Within HSE06, Ba3In2P4 (space group C2/c) is found to have a calculated minimum vertical gap between the valence and conduction bands of 1.82 eV and a calculated electronic band gap Eg with SOC included of 1.82 eV.

Gd₂US₅ (space group Pnma, orthorhombic) was studied in r²SCAN, where its calculated minimum vertical gap between the valence and conduction bands equals 0.25 eV and its calculated electronic band gap Eg with SOC included equals 0.00 eV.